When CsK5I6 [C2/m] is calculated with r²SCAN shifted to the HSE06 gap + SOC, the absorption threshold for vertical transitions at α = 1 μm⁻¹ is 4.70 eV, the theoretical absorption edge offset above E_g is 0.05 eV, the absorption threshold for vertical transitions at α = 10 μm⁻¹ is 5.58 eV, the linear absorption coefficient (direct transitions, 589 nm) is 0.00 per μm and the limiting efficiency of a 0.5-micrometre-thick solar cell based on the direct absorption spectrum is 0.0 %.

When Ni4Ti3Sb4 [I-42m] is calculated with r²SCAN, the first-order pressure coefficient of the electronic gap is 0.9 meV/GPa, the theoretical volume deformation potential of the band gap a_V is -0.11 eV, the theoretical dE_g^dir/d ln V is -1.13 eV and the modulus of hydrostatic compression is 125 GPa.

When Al4InAu3La2 [P-4m2] is calculated with r²SCAN, the absorption cross section per particle volume (C_abs/V) for a small sphere immersed in water, 400 to 700 nm is 16 μm²/μm³ and the absorption cross section per particle volume (C_abs/V) for a small sphere immersed in water, 700 to 1350 nm is 7.0 μm²/μm³.

When ScZrFeCu [F-43m] is calculated with r²SCAN + SOC, the Sc orbital moment for magnetization along the a axis is -0.003 Bohr magnetons, the Zr orbital moment for magnetization along the a axis is -0.007 Bohr magnetons and the Fe orbital moment for magnetization along the a axis is 0.032 Bohr magnetons.

We ran r²SCAN+U on MnAs2O4 [P42/mbc] (at 300 K) and found that its lattice contribution to the thermal conductivity along a within one grain of size 100 nm is 2.2 W m-1 K-1, its κ_L along b in a single 100 nm grain is 2.2 W m-1 K-1 and its κ_L along c in a single 100 nm grain is 4.7 W m-1 K-1.

We ran PBE0 on N on O's site next to Y on Ge's site in α-quartz GeO2 [P3121] (remark: N_O–Y_Ge can rearrange into a lower defect) and found that its acceptor ionization energy (0/-) is 3.85 eV and its (-/2-) double acceptor level above the valence band is 4.03 eV.

When Sr3ZnSb3 [P-1] (no spin) is calculated with r²SCAN, the V/N is 33.5 A^3/atom.

When Nb3RhIr2 [P4/mmm] is calculated with r²SCAN, the E_form is -0.55 eV/atom.

We ran HSE on Nb2NiO6 [C2/m] and found that its lowest zone-centre optic mode frequency (negative when imaginary) is -111.7 cm^-1.

We ran r²SCAN on AlAg6 [C2/m] and found that its average Bader charge of Ag is -0.17 e and its average Bader charge of Al is 1.03 e.

We ran r²SCAN on Mg5AuZn2 [I4/mcm] and found that its E_form is -0.22 eV/atom.

When Ga2AuPd [P21/m] is calculated with r²SCAN, the unscreened Drude ħω_p is 6.35 eV, the minimum unscreened ħω_p over polarizations is 6.04 eV, the lowest volume plasmon energy E_p is 14.56 eV, the −ε′/ε″ (633 nm) is 0.41, the solar absorptance α_s (opaque) is 32 % and the visible light transmission (VLT) through a 10 nm film is 18 %.

When Sn3Zn2O8 [C2/m] is calculated with r²SCAN, the rigidity modulus is 54.3 GPa, the Young's modulus is 144 GPa, the Poisson's ratio is 0.33, the crystallographic density D_x is 6.36 g/cm^3, the modulus of hydrostatic compression is 127 GPa and the universal anisotropy index A^U is 1.9.

We ran r²SCAN on Cu2HfSc [Fm-3m] and found that its absorption cross section per particle volume (C_abs/V) for a small sphere immersed in water, 400 to 700 nm is 21 μm²/μm³ and its absorption cross section per particle volume (C_abs/V) for a small sphere immersed in water, 700 to 1350 nm is 8.2 μm²/μm³.

When Pd2Ge3 [Pnma] is calculated with r²SCAN, the nearest-neighbour bond length d(Pd–Ge) is 2.51 angstrom and the minimum Ge–Ge interatomic distance is 2.52 angstrom.

When AuSr2As [Fm-3m] is calculated with r²SCAN + SOC (remark: The undoped crystal's own electrons and holes change the coefficient by 10 μV/K or more up to 10¹⁸ per cm³ at 600 K and up to 10¹⁹ at 900 K, and the second set's often at heavier doping and lower temperature too. Those values hang on the gap, and on giving electrons and holes the same relaxation time. r2SCAN usually makes a gap too narrow. HSE06 gives these bands a gap of 0.72 eV), the σ/τ (undoped, 600 K) is 0.032 ×10¹⁸ per Ω m s and the σ/τ (undoped, 900 K) is 0.52 ×10¹⁸ per Ω m s.